Computed values

r²SCAN predicts that Ti4B3C (space group Cm) has a mean distance from B to its 2 nearest neighbours of 1.784 Å and a mean distance from C to its 2 nearest neighbours of 1.736 Å.